When pyrochlore Nb2Cd2O7 is calculated with PET-OMat-S+D3(BJ) (machine-learned potential), the unit cell volume (88 atoms) is 1156 Å³.
When Ir2PtNa2Se6 [C2/m, no. 12] is calculated with r2SCAN meta-GGA, the unit cell volume (Z = 2) is 495.2 Å³ and the volume per atom is 22.51 Å³.
We ran r2SCAN meta-GGA on Sr3Pd2Au3 [Cmcm] and found that its cell volume (Z = 4) is 829.1 Å³.
We ran PET-OMat-S (machine-learned potential) on GaY2Te [Cmcm, no. 63] and found that its unit cell volume (16 atoms) is 425.7 Å³.
We ran r2SCAN meta-GGA on Co2LaSi2 [P2_1/c, no. 14] and found that its volume of the unit cell (Z = 4) is 332.6 Å³.
When CdRbGeAs2 [P-1, no. 2] is calculated with r2SCAN+rVV10, the volume of the unit cell is 545.2 Å³, the number of atoms in the cell is 20 and the volume per atom is 27.26 Å³.
We ran r2SCAN+rVV10 on YbCsCl3 [Pm-3m, no. 221] and found that its volume of the conventional unit cell (Z = 1) is 154.1 Å³.
We ran DFT (PBEsol) on CdTa2O6 [C2/m] and found that its unit cell volume is 238.6 Å³ and its number of formula units Z is 2.